Computed values

## lithium iodate (LiIO3) (Pnma)
r2SCAN, harmonic, at constant volume results
harmonic heat capacity CV at 298 K (r2SCAN): 97.5 J/(mol K)
experimental value: LiIO3 (hexagonal, P63): heat capacity = 106 J/(mol K)

## ordered Cu₂Te₂.₅S₀.₅ (Pmmn), element: Cu
r2SCAN, harmonic, at constant volume results
harmonic heat capacity CV at 298 K (r2SCAN): 120.5 J/(mol K)

## LaHfSi₄C₂N₅ (Cmc2₁)
r2SCAN, harmonic, at constant volume results
harmonic heat capacity CV at 298 K (r2SCAN): 200 J/(mol K)

## YIr₃B (Pm-3m)
r2SCAN, harmonic, at constant volume results
harmonic heat capacity CV at 298 K (r2SCAN): 108.5 J/(mol K)

## ThZrBi (I4/mmm)
r2SCAN+rVV10, harmonic, at constant volume results
harmonic heat capacity CV at 298 K (r2SCAN): 72.9 J/(mol K)

## Be₄ThN₄ (Cmmm)
r2SCAN, harmonic, at constant volume results
harmonic heat capacity CV at 298 K (r2SCAN): 126.0 J/(mol K)

## stannite Cu₂CdSiTe₄
r2SCAN+rVV10, harmonic, at constant volume results
harmonic heat capacity CV at 298 K (r2SCAN): 189.6 J/(mol K)

## ZrMoN (P4/nmm)
r2SCAN, harmonic, at constant volume results
harmonic heat capacity CV at 298 K (r2SCAN): 61.8 J/(mol K)

## PbTi₂O₆ (Pbcn)
r2SCAN, harmonic, at constant volume results
harmonic heat capacity CV at 298 K (r2SCAN): 171.0 J/(mol K)

## Ag₂HgGeTe₂Se₂ (C2)
r2SCAN+rVV10, harmonic, at constant volume results
harmonic heat capacity CV at 298 K (r2SCAN): 192.8 J/(mol K)

## La₃RuSn₂ (Pnma)
r2SCAN, harmonic, at constant volume results
harmonic heat capacity CV at 298 K (r2SCAN): 146.4 J/(mol K)

## ScWN₂ (P-1)
r2SCAN+rVV10, harmonic, at constant volume results
harmonic heat capacity CV at 298 K (r2SCAN): 72.8 J/(mol K)

## dinickel boride (Ni2B) (I4/mcm)
r2SCAN, harmonic, at constant volume results
harmonic heat capacity CV at 298 K (r2SCAN): 61.5 J/(mol K)
experimental value: heat capacity = 63.6 J/(mol K) (298 K)

## Zr₂GaN (P6₃/mmc), element: Ga
r2SCAN, harmonic, at constant volume results
harmonic heat capacity CV at 298 K (r2SCAN): 86.4 J/(mol K)

## NaGa₃N₃H (P3m1)
r2SCAN, harmonic, at constant volume results
harmonic heat capacity CV at 298 K (r2SCAN): 136.8 J/(mol K)

## MnTi₂S₆ (C2/m)
r2SCAN+rVV10, harmonic, at constant volume results
harmonic heat capacity CV at 298 K (r2SCAN): 198.9 J/(mol K)